Computed values

Crystal, Space group, System, Functional, Remark, Result
BaPm2F8, C2/m, -, r2SCAN meta-GGA, -, electron effective mass 1.20 m_e
Zr2Ti3Sn4, P21/c, -, r2SCAN meta-GGA, -, V_zz(Zr) 2.65 ×10²¹ V/m²; Zr quadrupolar asymmetry parameter η_Q 0.77; magnitude of the Zr quadrupole coupling constant 11.3 MHz; highest ν_NQR(Zr) 3.10 MHz
CdPaBr6, C2/m, -, r²SCAN+rVV10, -, nearest-neighbour Cd–Br distance 2.75 Å; nearest-neighbour Pa–Br distance 2.77 Å
PtSnS, Pca21, -, r2SCAN meta-GGA, without LO-TO splitting, highest phonon wavenumber at q = 0 (without LO–TO splitting) 330 cm⁻¹
Ti2V4CN5, P3m1, with the lattice vectors of Ti2W4CN5, TM, -, magnetization M 0.18 Bohr magnetons per atom
BaNb2O6, Pbam, "neutral V(O) center, Wyckoff position 4h (0.2, 0.54, 0.5), in the O-rich limit", r2SCAN meta-GGA, -, formation energy before relaxation 5.86 eV; change in net magnetic moment 0.0 Bohr magnetons
Mg3CuAl3Ge2, P-62m, -, PET-OMat-S (machine-learned potential), -, bulk elastic modulus 69 GPa
IrAsSe, P213, -, r2SCAN meta-GGA, -, electron effective mass 1.10 m_e